Computed values

Task: estimate the r2SCAN+rVV10 with HSE06 band edges result for the HfSe2/HfSeS vdW heterojunction (remark: this method failed a lab check: barrier for holes).
Answer: VBM of HfSeS relative to HfSe2 -0.260 eV

Task: estimate the DFT (r2SCAN) result for Laves phase Ni3SiTi2.
Answer: net magnetic moment μ 0.27 μB/atom